ordered SnSe<sub>0.2</sub>Te<sub>0.8</sub> in R-3m, rhombohedral by HSE12s (remark: doubtful: the gap is so narrow that the bands may be crossed or inverted) => calculated E<sub>gap</sub> 0.1 eV
lithium vanadium ruthenium silicide (LiVRuSi) in F-43m, cubic, in the LiTaRuSi lattice by GW (G₀W₀@r²SCAN) => calculated E<sub>gap</sub> 0.6 eV